Simulation summary

formula	symmetry	method	remark	result
VNiPt2	I4/mmm	r2SCAN + spin-orbit coupling	-	magnetic anisotropy constant 1.38 MJ/m³; magnetic anisotropy energy 0.47 meV per magnetic atom
manganese gallium sulfide	No. 121	r2SCAN + spin-orbit coupling	-	magnetic anisotropy constant 0.0067 MJ/m³; magnetic anisotropy energy 0.0063 meV per magnetic atom
MoCrB3	Cmcm	r2SCAN + spin-orbit coupling	-	magnetic anisotropy constant 0.13 MJ/m³; magnetic anisotropy energy 0.035 meV per magnetic atom
Mg₄MnN₄	No. 2	r2SCAN + spin-orbit coupling	-	magnetic anisotropy constant 0.33 MJ/m³; magnetic anisotropy energy 0.21 meV per magnetic atom
FePd₂Rh₅	No. 139	r2SCAN + spin-orbit coupling	-	magnetic anisotropy constant 0.22 MJ/m³; magnetic anisotropy energy 0.15 meV per magnetic atom; magnetic anisotropy field 0.96 T; magnetic hardness parameter 0.92; bound on the energy product 64 kJ/m³; spin magnetisation 0.57 T
C₁₀H₁₄ClMnN₅O₅	No. 2	r2SCAN + spin-orbit coupling	-	magnetic anisotropy constant 0.0099 MJ/m³; magnetic anisotropy energy 0.021 meV per magnetic atom
Fe₅Ni	No. 65	r2SCAN + spin-orbit coupling	-	magnetic anisotropy constant 0.15 MJ/m³; magnetic anisotropy energy 0.011 meV per magnetic atom; magnetic anisotropy field 0.15 T; magnetic hardness parameter 0.18; bound on the energy product 275 kJ/m³; spin magnetisation 2.42 T
F₆Rb₂W	No. 164	r2SCAN + spin-orbit coupling	may be wrong, to judge by measurements	magnetic anisotropy constant -28.6 MJ/m³; magnetic anisotropy energy -27 meV per magnetic atom; spin magnetisation 0.15 T
Al₃Hf₃MnSi₂	No. 189	r2SCAN + spin-orbit coupling	-	magnetic anisotropy constant 0.66 MJ/m³; magnetic anisotropy energy 0.60 meV per magnetic atom
C₂₂H₃₂MnN₁₂O₁₀	No. 2	r2SCAN + spin-orbit coupling	-	magnetic anisotropy constant 0.0022 MJ/m³; magnetic anisotropy energy 0.0091 meV per magnetic atom; spin magnetisation 0.09 T
Br₄Cs₂I₂Tc	No. 139	r2SCAN + spin-orbit coupling	-	magnetic anisotropy constant -1.00 MJ/m³; magnetic anisotropy energy -2.0 meV per magnetic atom
Co₈Fe₄Ga₃Si	No. 166	r2SCAN + spin-orbit coupling	-	magnetic anisotropy constant -0.041 MJ/m³; magnetic anisotropy energy -0.0038 meV per magnetic atom; spin magnetisation 1.37 T
Co₃Ti₂Y	No. 123	r2SCAN + spin-orbit coupling	-	magnetic anisotropy constant -0.43 MJ/m³; magnetic anisotropy energy -0.081 meV per magnetic atom; spin magnetisation 0.29 T
Fe₃O₆Ti	No. 1	r2SCAN + spin-orbit coupling	-	magnetic anisotropy constant 0.97 MJ/m³; magnetic anisotropy energy 0.21 meV per magnetic atom; magnetic anisotropy field 5.4 T; magnetic hardness parameter 2.45; bound on the energy product 40 kJ/m³; spin magnetisation 0.45 T
Br₂ClMnRb	No. 166	r2SCAN + spin-orbit coupling	-	magnetic anisotropy constant -0.068 MJ/m³; magnetic anisotropy energy -0.061 meV per magnetic atom
Co₁₀FeMn₄Si₅	No. 166	r2SCAN + spin-orbit coupling	-	magnetic anisotropy constant -0.0050 MJ/m³; magnetic anisotropy energy -0.0004 meV per magnetic atom; spin magnetisation 1.39 T